La2Cu3Ge (Pmm2), on the lattice of La2Zn3Ge; r2SCAN meta-GGA; EPC constant λ: 0.541; electronic mean free path ℓ at room temperature: 4.103 nm
C14H16B2FeO4 (C2/m); r2SCAN+rVV10; zz component of the Fe electric-field-gradient tensor in its principal axis system: 11.2 ×10²¹ V/m²; Fe-site field-gradient asymmetry parameter: 0.29; zz component of the B electric-field-gradient tensor in its principal axis system: 2.81 ×10²¹ V/m²; B-site field-gradient asymmetry parameter: 0.59; absolute value of eQV_zz/h at the boron nucleus: 2.76 MHz; max. NQR freq. (B): 1.46 MHz
Ca2PdAu (Fm-3m), (110) plane strained biaxially by +1%; DFT (PBEsol); V/N: 22 Å³ per atom
FrAlH4 (I41/amd); r2SCAN meta-GGA; splitting of the top two valence bands: 0.00 eV
SrP6N12H4 (Fmm2); r2SCAN meta-GGA; zz component of the Sr electric-field-gradient tensor in its principal axis system: -6.97 ×10²¹ V/m²; Sr-site field-gradient asymmetry parameter: 0.06; absolute value of eQV_zz/h at the strontium nucleus: 51.4 MHz; max. NQR freq. (Sr): 8.57 MHz; zz component of the H electric-field-gradient tensor in its principal axis system: 3.38 ×10²¹ V/m²; H-site field-gradient asymmetry parameter: 0.17
MgO, complex formed by an Al-for-Mg substitution and a Na-for-Mg substitution (Al(Mg)–Na(Mg)); HSE06 hybrid DFT; E_bind (positive = bound) for Fermi energy at the valence band edge: 0.13 eV; E_bind (positive = bound) for Fermi energy at mid-gap: 0.41 eV; E_bind (positive = bound) for Fermi energy at the conduction band edge: 0.41 eV; E_bind (positive = bound) for neutral defects: 6.67 eV
Pm-3m RuAl (100)/I4/mmm Ba2SnO4 (001) stack; r2SCAN+rVV10 with HSE06 band edges (remark: this method failed a lab check: a barrier's change between two metals on one substrate); n-SBH: 1.11 eV; p-SBH: 3.31 eV
TlYGeCl6 (P312); r2SCAN+rVV10; V/N: 30 Å³ per atom
MgSnP2 (I-42d); r2SCAN+rVV10; D_calc: 3.44 g cm⁻³; formation energy with respect to competing phases: -3 meV per atom; cohesive energy (E_coh): 3.50 eV per atom
CaN2Cl2 (C2/m); r2SCAN+rVV10; zz component of the Ca electric-field-gradient tensor in its principal axis system: 1.40 ×10²¹ V/m²; Ca-site field-gradient asymmetry parameter: 0.01; absolute value of eQV_zz/h at the calcium nucleus: 1.38 MHz; max. NQR freq. (Ca): 0.295 MHz; zz component of the N electric-field-gradient tensor in its principal axis system: -11.5 ×10²¹ V/m²; N-site field-gradient asymmetry parameter: 0.00
Li4Sr3Si2N6 (C2/m); HSE06 hybrid DFT; calculated E_g^dir: 3.24 eV; calculated E_g^SOC: 3.21 eV
Mg2RhSi (P63/mmc); r2SCAN meta-GGA; partial DOS of Rh 4d states at E_F per eV and Rh atom: 0.23; partial DOS of Si 3p states at E_F per eV and Si atom: 0.31
Hf5TiIn4 (P4/mmm); r2SCAN meta-GGA; total DOS at the Fermi energy calculated with SOC: 0.74 per eV per atom
P-3m1 ZrS2 (0001) on a P6322 CaTa4O11 (11-20) substrate; r2SCAN+rVV10; work of separation W_sep: 0.270 J m-2; smallest cross-interface atomic separation: 1.90 Å; interface dipole: 0.404 eV
CsCuZrSe2S (Cmcm), (110) surface; r2SCAN meta-GGA; surface energy: 0.4 J m-2
Mg2Pd3Sb (P-3m1); HSE06 hybrid DFT; lowest ω_opt(Γ) (< 0 if imaginary): 67.34 cm^-1
AmP3O9 (C2221); HSE06 hybrid DFT; calculated band gap: 3.6 eV
Sc5Ni2Te (I4/mcm); r2SCAN meta-GGA; L* value: 73; CIE a*: 5; b* value: 2; C* value in CIELAB color space: 5
CdZnSe2 (P3m1); r2SCAN + spin-orbit coupling; electrical conductivity per relaxation time σ/τ of the undoped material at 600 K: 4.5e-05 ×10¹⁸ per Ω m s; electrical conductivity per relaxation time σ/τ of the undoped material at 900 K: 0.0036 ×10¹⁸ per Ω m s
Pd8BiTe2 (C2/m); r2SCAN meta-GGA; mean imaginary part of the interband dielectric function from 800 to 2500 nm: 49
CsLaZnTe3 (Cmcm); the study of doping limits (r2SCAN+rVV10, against HSE06's band edges); n-type doping limit below the conduction band minimum: 0.34 eV; p-type doping limit relative to the valence band maximum: 0.08 eV; minimum of the electron and hole doping limits: 0.08 eV
PbFe(TeO3)2 (C2/c); r2SCAN+U+rVV10; ΔE_hull: 107 meV per atom; D_calc: 6.01 g cm⁻³; heat of formation with spin-orbit effects included: -1.194 eV per atom
Cu2InGaO4 (P-3m1), Cu vacancy (V(Cu)); r2SCAN with HSE06 band edges; no. of unpaired electrons for defect charge 0: 1; no. of unpaired electrons for defect charge -1: 0.00
AuInS2 (P42/m), +0.5% biaxial strain in the (001) plane; HSE06 hybrid DFT; cell parameter a: 6.414 Å; c: 6.772 Å; D_calc: 4.481 g cm⁻³; mean nearest-neighbour distance: 2.351 Å; minimum first-shell distance around S: 2.300 Å; longest S–X distance (X = first-shell neighbor): 2.505 Å